Computed values

Calculations on the GaN–a-Ga₀.₈Ta₀.₂O₁.₇ interface with DFT-r2SCAN (remark: a learned potential made the glass) yield a gate dielectric density of 5.512 g/cm3 and an insulator's high-frequency relative permittivity ε∞ of 3.398.
With r2SCAN+rVV10, we obtain for SiH2Cl6 (C2/c) an average electron effective mass of 0.80 m_e.
Calculations on Ba₄PtO₆ (R3̄c) (300 K) with DFT-r2SCAN yield a Λ_median of heat-carrying phonons of 21 nm, a median group velocity of heat-carrying phonons of 2.0 km s⁻¹ and a median τ of heat-carrying phonons of 9.5 ps.
With DFT-HSE06, we obtain for TlAgF₅ (Immm) a calculated band gap Eg of 2.28 eV.
Calculations on SrReF₆ (Fm3̄m) with DFT-HSE06 yield an a of 8.734 Å, a density of 3.866 g/cm3, an average distance from each atom to its closest neighbor of 2.010 Å and a minimum atomic pair distance r_min of 1.953 Å.
With r2SCAN+rVV10, we obtain for CdCl2-type cadmium bromide (300 K) a wavenumber below which modes carry 50% of the heat in a polycrystal with 100 nm grains of 42 cm^-1 and a wavenumber below which modes carry 90% of the heat in a polycrystal with 100 nm grains of 96 cm^-1.
With DFT (LDA), we obtain for Al₂Tl₂SSe₃ (P3m1) (ε_biax = -3% in the (0001) plane) (remark: without LO-TO splitting) a top zone-centre optical mode of 410 cm^-1.
Calculations on the (110) surface of FeSi2 (P4/mmm) (9.5 Å film) with DFT-r2SCAN yield an average distance from each atom to its closest neighbor of 2.282 Å, a film thickness (nucleus to nucleus) of 7.859 Å and a minimum atomic pair distance r_min of 2.243 Å.